Computed values

Crystal, Symmetry, System, Theory, Result
"I4/mmm indium(101) grown on Pm3̄m MgAg(110), fit 3", -, -, r2SCAN+rVV10, work of separation 1.37 J/m²; shortest distance across 2.79 Å; contact potential -0.187 eV
ZrNi₃/silicon(111) contact, -, -, r2SCAN, interface energy -0.18 J/m²
CrGeO4, I41md, (100) surface, r2SCAN, surface energy 0.99 J/m²
monoclinic Sc₄PAsBi₂, #10, -, OFR2, volume 22.6 Å³ per atom
Pm3̄m PaIr₃(100) grown on Fm3̄m cobalt(100), -, -, r2SCAN+rVV10, work of separation 4.55 J/m²; shortest distance across 2.46 Å; contact potential 0.366 eV
Pm3̄m barium stannate (100)/C2/c Ba₂ZnO₃(001) stack, -, -, r2SCAN+rVV10 with HSE06 band edges, valence offset (film less substrate) -0.0284 eV; conduction offset (film less substrate) -1.91 eV
monoclinic AlBiO₃, #12, (001)-plane biaxial strain: +2%, PBE0, onset of strong absorption (10 per μm) 5.073 eV; reflectance at 589 nm 13.15 %; refractive index at 589 nm 2.138; extinction coefficient at 589 nm 0.000; refractive index at 193 nm 2.727; extinction coefficient at 193 nm 0.809
zinc-blende BeSe, F-43m, -, r2SCAN, formation energy -0.94 eV per atom